Task: estimate the r2SCAN result for Ca₃Mg₂Cu₂P₄ (P3̄m1, no. 164).
Answer: distance to the convex hull 16 meV per atom, cohesive energy 3.87 eV per atom and ρ_calc 3.22 g cm⁻³

In experiments on K2Sn2O3 (rhombohedral, R-3m), the density is 3.98 g/cm³.
Task: estimate the r2SCAN result for cubic K₂Sn₂O₃.
Answer: distance to the convex hull 0.0 meV per atom, cohesive energy 3.98 eV per atom, ρ_calc 4.13 g cm⁻³ and E_form (SOC) -1.585 eV per atom

Task: estimate the r2SCAN+rVV10 result for Li₂Tl₃InBr₆ (C2/m, no. 12).
Answer: distance to the convex hull 61 meV per atom, cohesive energy 2.94 eV per atom, ρ_calc 5.65 g cm⁻³ and E_form (SOC) -1.075 eV per atom

Q: What does r2SCAN give for AuRhF₆ (R3̄, no. 148)?
A: The distance to the convex hull is 51 meV per atom, the cohesive energy is 3.20 eV per atom, the ρ_calc is 6.61 g cm⁻³ and the E_form (SOC) is -1.441 eV per atom.

Task: estimate the r2SCAN+rVV10 result for Ba₆Sb₂PCl₃ (C2/m, no. 12).
Answer: distance to the convex hull 59 meV per atom, cohesive energy 4.15 eV per atom, ρ_calc 4.41 g cm⁻³ and E_form (SOC) -1.944 eV per atom

Q: What does r2SCAN give for Na₃ErSc₂Se₆ (C2/m, no. 12) (remark: 4f levels left out)?
A: The distance to the convex hull is 4 meV per atom and the ρ_calc is 4.68 g cm⁻³.

Q: What does r2SCAN give for AgPb(CO₃)₂ (C2/c, no. 15)?
A: The distance to the convex hull is 26 meV per atom, the cohesive energy is 4.98 eV per atom, the ρ_calc is 5.62 g cm⁻³ and the E_form (SOC) is -1.146 eV per atom.

Task: estimate the r2SCAN+U result for BiNiPuO₆ (P3̄1c, no. 163).
Answer: distance to the convex hull 29 meV per atom, ρ_calc 8.28 g cm⁻³ and E_form (SOC) -1.889 eV per atom

Task: estimate the r2SCAN+rVV10 result for C₂₂H₈F₁₄N₂O₄ (P1̄, no. 2).
Answer: distance to the convex hull 204 meV per atom, cohesive energy 5.25 eV per atom and ρ_calc 2.10 g cm⁻³

Q: What does r2SCAN+U+rVV10 give for TlVCl4 (I41/amd)?
A: The distance to the convex hull is 122 meV per atom, the ρ_calc is 3.35 g cm⁻³ and the E_form (SOC) is -1.261 eV per atom.

Q: What does r2SCAN+rVV10 give for Rb₂H₄TeO₆ (C2/c, no. 15)?
A: The distance to the convex hull is 0.0 meV per atom, the cohesive energy is 3.73 eV per atom, the ρ_calc is 3.69 g cm⁻³ and the E_form (SOC) is -1.374 eV per atom.

Task: estimate the r2SCAN+rVV10 result for Cu₂PuBr₈ (C2/m, no. 12).
Answer: distance to the convex hull 94 meV per atom, cohesive energy 3.02 eV per atom, ρ_calc 4.88 g cm⁻³ and E_form (SOC) -0.861 eV per atom